DFT results

InGa3O6 (Pc, No. 7) was studied in SevenNet-0+D3(BJ) (machine-learned potential), where its unit-cell volume equals 206.0 Å³ and its number of formula units Z equals 2. Within DFT (r2SCAN), MgSi2 (R-3m) is found to have a unit-cell volume (hexagonal axes, 9 atoms) of 172.0 Å³.